DFT results

Calculations on Zr₂AuCu (space group I4/mmm, tetragonal) with DFT-PBEsol yield a unit cell volume (8 atoms) of 142.0 Å³.

Calculations on Sn₄S₃Se (space group Pmmm, orthorhombic) with MS-PBEl yield a cell volume V (8 atoms) of 202.7 Å³.